## MgCu2-type Al2Ca
CHGNet 0.3.0 (machine-learned potential) results
cell volume: 513.7 Å³
number of atoms in the cell: 24
volume per atom: 21.41 Å³

## Cd2Ca3AsP3 (Cm, No. 8)
DFT (PBEsol) results
unit cell volume (Z = 2): 395.5 Å³

## CuScSr2O6 (Fm-3m, No. 225)
MACE-MPA-0 (machine-learned potential) results
unit cell volume: 496.5 Å³
number of atoms in the cell: 40
volume per atom: 12.41 Å³

## lutetium pyrogermanate (P4_12_12, No. 92)
r2SCAN meta-GGA results
cell volume V (44 atoms): 553.5 Å³

## VFeGa (I4mm)
BLYP results
cell volume (Z = 2): 79.26 Å³

## CdSr2 (I4/mmm, No. 139)
r2SCAN meta-GGA results
cell volume: 242.3 Å³
number of atoms in the cell: 6

## GaAl4As5 (I-4m2)
r2SCAN meta-GGA results
cell volume: 456.9 Å³
number of atoms in the cell: 20

## Ga3Al3As5Sb (Cm)
r2SCAN meta-GGA results
unit cell volume: 572.0 Å³
number of formula units Z: 2
volume per atom: 23.83 Å³

## Bi4PtBa2 (Amm2, No. 38)
r2SCAN meta-GGA results
conventional cell volume: 477.8 Å³
number of formula units Z: 2

## K2CsTeH (P4/mmm, No. 123)
DFT (PBEsol) results
unit cell volume: 167.4 Å³
number of formula units Z: 1

## Ni5Ta3Sb5 (C2, No. 5)
r2SCAN meta-GGA results
conventional cell volume: 507.3 Å³
number of atoms in the cell: 26

## BaPdBi (P63/mmc)
r2SCAN+rVV10 results
cell volume V: 373.7 Å³
number of formula units Z: 4

## Y2AsI2 (P-3m1, No. 164)
r2SCAN+rVV10 results
unit cell volume (Z = 1): 157.9 Å³

## ScCu5O4 (Pc, No. 7)
r2SCAN meta-GGA results
cell volume V (80 atoms): 916.0 Å³
volume per atom: 11.45 Å³

## chalcopyrite copper gallium diselenide
SevenNet-0 (machine-learned potential) results
cell volume: 361.8 Å³
number of formula units Z: 4
volume per atom: 22.61 Å³

## AuRbKBr3Cl (Pm, No. 6)
HISS results
volume of the unit cell (Z = 1): 246.2 Å³

## wurtzite aluminum nitride
PET-MAD-S 1.6+D3(BJ) (machine-learned potential) results
cell volume: 41.21 Å³
number of formula units Z: 2
volume per atom: 10.30 Å³

## Al2ZnSiN4 (Pm, No. 6)
r2SCAN meta-GGA results
volume of the conventional unit cell: 83.07 Å³
number of formula units Z: 1

## Ti2ZrHfO8 (C222, No. 21)
r2SCAN meta-GGA results
conventional cell volume: 306.7 Å³
number of formula units Z: 2
volume per atom: 12.78 Å³

## Li2RbCsS2 (P4mm, No. 99)
HSE06 hybrid DFT results
volume of the unit cell: 150.5 Å³
number of formula units Z: 1

## SnFeMnV (F-43m, No. 216)
DFT (PBEsol) results
volume of the conventional unit cell (16 atoms): 205.8 Å³

## K4Au7Ge2 (R-3m)
DFT (PBE) results
volume of the conventional unit cell (hexagonal axes, Z = 3): 1072 Å³
volume per atom: 27.49 Å³

## Ir2GeSi (Pmn2_1, No. 31)
r2SCAN meta-GGA results
cell volume: 119.3 Å³
number of formula units Z: 2

## CoFe4Re (P3, No. 143)
r2SCAN meta-GGA results
unit cell volume: 72.84 Å³
number of atoms in the cell: 6
volume per atom: 12.14 Å³